Computed values

Crystal  Space group  Method  Result
Hg3Pb3SeTeS4  Cm  PET-OMAD-S (machine-learned potential)  unit cell volume 681.1 Å³; number of atoms in the cell 24
Ni2V  Cmcm  DFT-r2SCAN  unit cell volume 134.9 Å³; number of atoms in the cell 12; volume per atom 11.24 Å³
B2Al5As5Sb2  R3m  PET-OMAD-S (machine-learned potential)  unit-cell volume (hexagonal axes) 900.6 Å³; number of atoms in the cell 42; volume per atom 21.44 Å³
Fe2Sr2NaN3  Cc  DFT-PBEsol  conventional cell volume (32 atoms) 498.2 Å³
CaSr3SO3  Pm-3m  DFT-HSE06  cell volume V 156.4 Å³; number of formula units Z 1; volume per atom 19.56 Å³
SnAgLu  P-62m  DFT-r2SCAN  unit cell volume (Z = 3) 202.6 Å³
Fe2KAs2  I4/mmm  SevenNet-0 (machine-learned potential)  unit cell volume (Z = 2) 199.4 Å³; volume per atom 19.94 Å³
Ti23Ca8Sr16TeO72  P1  DFT-r2SCAN  volume of the conventional unit cell (120 atoms) 1420 Å³